Computed values

Calculations on K2CdH4 (Pnma) with derived from HSE06, and from the study of self-trapping (r²SCAN, with the carrier's self-interaction removed), with any spin-orbit correction yield a theoretical band gap, with any spin-orbit shift, less the depth of the self-trapped hole's level of 1.08 eV.